Compound & Symmetry & Theory & Unit cell volume (28 atoms) [Å³] \\
\hline
C$_6$H$_4$O$_4$ & P2$_1$/c & rVV10 & 271.6 \\